Simulation summary

Ag₃Hg₂In₃Te₈ (P4̄, No. 81) by HSE06 with spin–orbit coupling => undoped Seebeck coefficient with scattering by density of states (300 K) -793 μV/K, undoped Seebeck coefficient with scattering by density of states (600 K) -389 μV/K, undoped Seebeck coefficient with scattering by density of states (900 K) -256 μV/K
Sr₃Sn₂Se₅ (C2/m, No. 12) by r2SCAN+rVV10 => formation energy -1.6 eV/atom
SrSbO₂F (P2₁/m, No. 11), at T = 300 K by r2SCAN => lattice thermal conductivity (a) 1.5 W/(m K), lattice thermal conductivity (b) 4.0 W/(m K), lattice thermal conductivity (c) 2.1 W/(m K)
CuAuGa2O4 (P-6m2), F on O's site, site 2h at 1/3 2/3 0.32, in the growth that favours it most by r2SCAN with HSE06 band edges (remark: further charges may be stable) => formation energy with Fermi level at valence band top (charge +1) 0.87 eV, formation energy with Fermi level at valence band top (charge 0) 2.31 eV
Be₂SnGeAs₄ (I4̄, No. 82), holes in the valence band by HSE06 with spin–orbit coupling => Seebeck coefficient at 600 K (doping 1e+18 per cm³) 520 μV/K, Seebeck coefficient at 600 K (doping 1e+19 per cm³) 329 μV/K, Seebeck coefficient at 600 K (doping 1e+20 per cm³) 166 μV/K, Seebeck coefficient at 600 K (doping 1e+21 per cm³) 64 μV/K
Ag4Zn3In (Immm) by r2SCAN => field gradient Vzz (In) -3.13 ×10²¹ V/m², field gradient's asymmetry (In) 0.65, quadrupole coupling size (In) 58.4 MHz, highest NQR line (In) 9.39 MHz
Sc₃Pt₄Al (P4/mmm, No. 123) by r2SCAN => reflectance (450 nm) 36 %, reflectance (550 nm) 57 %, reflectance (633 nm) 59 %, reflectance (650 nm) 61 %
vacancy-ordered double perovskite cesium hexabromotitanate, with the lattice vectors of Cs₂ZrBr₆ by PBEsol (remark: without LO-TO splitting) => highest zone-center phonon 248 cm-1
BaRhIn6 (P4/mmm) by r2SCAN => unscreened plasma energy of free electrons 4.73 eV, least unscreened plasma energy over polarisations 3.66 eV, lowest plasmon 11.00 eV, plasmonic quality −ε1/ε2 at 633 nm 0.16, sunlight absorbed by an opaque piece 38 %, daylight through a 10 nm film 22 %
Mg2SeBr2 (R-3m), at 300 K by r2SCAN+rVV10 => median speed (heat carriers along the best direction) 1.9 km/s, median lifetime (heat carriers along the best direction) 7.7 ps
KSrCrO4 (Pnma) by r2SCAN+U => mean spins with what they induce (Cr) 1 μB
Ca₃Zn₂Al₄ (C2/m, No. 12) by r2SCAN => states at the Fermi level 0.33 per eV per atom
LaSnSi (Cmcm, No. 63) by r2SCAN => calculated band gap 0.0 eV
Ca₂CuNiN₂ (Pmmm, No. 47) by r2SCAN+DMFT at 600 K => magnetic ions' share of the states at the poorer edge of the gap by DMFT, taken as 0 if there is no gap or a wide band sets it 0.00 %
Ca₈PdAu₂ (C2/m, No. 12) by r2SCAN => interband ε2 (3 eV) 3.7, interband ε2 (5 eV) 4.9
Sc₆Rh₅Ir (Cmmm, No. 65) by r2SCAN => wavelength (dip in reflectance) 420 nm, reflectance (dip in reflectance) 27 %
TiV₃Pd₈ (Pmmm, No. 47) by r2SCAN => largest atomic moment 1.63 μB, magnetisation 0.00 T, size of the spin polarisation at Fermi level 0.00 %, lead of parallel spins over the best other order -92 meV per magnetic atom
Cd(0001) on Li2O(110) (antifluorite structure) by r2SCAN+rVV10 with HSE06 band edges => electron barrier 3.09 eV
ScZr₄Ni₅Sn₅ (R3m, No. 160) by r2SCAN => volume 19 Å³/atom
Zn(H₂SO₄)₂(HSO₄)₂ (P2₁/c, No. 14) by r2SCAN+rVV10 => electron density of states mass 0.59 m_e, effective density of conduction states at 300 K 1.1e+19 per cm³, distance to the next conduction band 0.40 eV, hole mass 6.6 m_e, hole density of states mass 9.1 m_e, effective density of valence states at 300 K 6.9e+20 per cm³
Mn2Ti3O8 (Pmna) by HSE06 => largest atomic moment 4.02 μB, magnetisation 0.00 T, lead of parallel spins over the best other order -13 meV per magnetic atom
Mg2CrF6 (P42/mnm) by r2SCAN+U => site moments (Cr) 3.17 μB
AlB₄N₅ (I4̄m2, No. 119), (100)-plane biaxial strain: -1.5% by r2SCAN => hole mass (harmonic mean over directions) 0.927 m_e, energy relative to the unstrained cell 9.059 meV/atom, mean in-plane stress, positive in tension -14.23 GPa
MnMoN2 (P63/mmc) by r2SCAN => bulk over shear modulus 1.95, longitudinal sound speed 7.68 km/s, transverse sound speed 4.24 km/s, mean sound speed 4.72 km/s, Debye temperature 653 K, minimum lattice thermal conductivity 1.9 W/(m K)
CsRbMg2Cl6 (Fm-3m) by r2SCAN+D3(BJ)-ATM => mean electronic relative permittivity 2.802, long-wavelength refractive index (mean over directions) 1.674, birefringence (extraordinary less ordinary index) 0.000
Sr2Pd4In3Bi (P-4m2) by r2SCAN => interband ε2 (0.5 eV) 89, interband ε2 (0.75 eV) 53, interband ε2 (1 eV) 47, interband ε2 (1.25 eV) 34, interband ε2 (1.5 eV) 20, interband ε2 (2 eV) 8.0
Y₄SbS₃ (Cmmm, No. 65) by r2SCAN => formation energy -2.0 eV/atom
K₂NpZr₂S₆ (C2/m, No. 12) by HSE06 => calculated band gap 0.0 eV
NaVH3BP2O10 (C2/c) by r2SCAN+U => energy above hull 0.0 meV/atom, density 2.92 g/cm³
Tl2B12H12 (Fm-3), at 300 K by r2SCAN => isochoric heat capacity 1.36 MJ/(m³ K), heat capacity weighted anharmonic linewidth percent of frequency 4.7
tetragonal pentatantalum trisilicide, paired Si-on-Ta and Ta-on-Si antisites, charge: 0 by r2SCAN => energy to exchange two nearby atoms 3.65 eV
GaSI (Pnnm) by optB86b-vdW => volume 31 Å³/atom